Calculated properties

Au3Na2Si2 (space group C2/m, no. 12) / r2SCAN / mean net atomic charge of Na from Bader analysis 0.83 e / mean net atomic charge of Au from Bader analysis -0.82 e / mean net atomic charge of Si from Bader analysis 0.40 e